| formula | symmetry | theory | result |
|---|---|---|---|
| Tl3TaSe4 | I-43m | r²SCAN | volume of the conventional unit cell (16 atoms) 507.4 Å³ |
| Zr$_3$Se$_4$Te$_2$ | P3m1 | optB88-vdW | volume of the conventional unit cell (Z = 1) 250.7 Å³ |
| dimolybdenum carbide | P$\bar{3}$1m | r²SCAN | volume of the conventional unit cell (9 atoms) 112.0 Å³; volume per atom 12.44 Å³ |
| LaScO3 | R-3 | GGA-PBEsol | volume of the conventional unit cell (hexagonal axes) 421.7 Å³; number of formula units Z 6 |
| KAlTe$_2$ | P2$_1$2$_1$2$_1$ | HSEsol | volume of the conventional unit cell (Z = 4) 560.5 Å³ |
| TiVSi4 | F222 | MACE-MPA-0 (machine-learned potential) | volume of the conventional unit cell (24 atoms) 317.3 Å³ |
| Mg$_4$TaN$_4$ | P2$_1$/c | r²SCAN | volume of the conventional unit cell (Z = 4) 432.4 Å³ |
| magnesium tin nitride | Pna2$_1$ | r2SCAN+rVV10 | volume of the conventional unit cell 221.3 Å³; number of atoms in the cell 16; volume per atom 13.83 Å³ |
| WMo4Rh5 | P4/mmm | r²SCAN | volume of the conventional unit cell 145.2 Å³; number of formula units Z 1 |
| Lu$_3$Sb$_2$Te | P6$_3$/mmc | r²SCAN | volume of the conventional unit cell 337.1 Å³; number of formula units Z 2 |
| GaAl$_2$Sb$_3$ | C222 | PET-OMAD-S (machine-learned potential) | volume of the conventional unit cell 694.4 Å³; number of atoms in the cell 24 |
| SnGeS$_2$ | Pmc2$_1$ | rVV10 | volume of the conventional unit cell 192.2 Å³; number of formula units Z 2; volume per atom 24.03 Å³ |
| Sn$_5$Te$_4$ | P3m1 | r2SCAN+rVV10 | volume of the conventional unit cell 2316 Å³; number of formula units Z 8; volume per atom 32.17 Å³ |
| Ta$_2$NbPt | P4/mmm | r²SCAN | volume of the conventional unit cell 68.34 Å³; number of atoms in the cell 4 |
| Re3SnC | Pm-3m | optB86b-vdW | volume of the conventional unit cell (5 atoms) 71.43 Å³ |
| simple cubic tin | - | SevenNet-0 (machine-learned potential) | volume of the conventional unit cell 29.52 Å³; number of atoms in the cell 1; volume per atom 29.52 Å³ |
| titanium monoselenide | P4/mmm | GGA-PBEsol | volume of the conventional unit cell 31.50 Å³; number of formula units Z 1 |
| Sr$_3$Rh$_7$Ga$_2$ | R$\bar{3}$m | r²SCAN | volume of the conventional unit cell (hexagonal axes) 655.2 Å³; number of formula units Z 3; volume per atom 18.20 Å³ |
| Ni2TiAl | Fm-3m | GGA-PBEsol | volume of the conventional unit cell (Z = 4) 197.9 Å³ |
| Pd$_4$GaAl$_4$ | R$\bar{3}$m | r²SCAN | volume of the conventional unit cell (hexagonal axes) 1641 Å³; number of atoms in the cell 108 |
| zeta-Fe2N-type ditungsten carbide | - | GGA-PBE | volume of the conventional unit cell 151.3 Å³; number of atoms in the cell 12; volume per atom 12.61 Å³ |
| Ge$_2$BiSbTe$_5$ | Cm | GGA-PBEsol | volume of the conventional unit cell 552.5 Å³; number of formula units Z 2 |
| Ba3Al2Sn2 | Immm | GGA-PBEsol | volume of the conventional unit cell 483.3 Å³; number of atoms in the cell 14 |
| Pt$_7$Li | Fm$\bar{3}$m | PET-OMAD-S (machine-learned potential) | volume of the conventional unit cell 465.3 Å³; number of atoms in the cell 32; volume per atom 14.54 Å³ |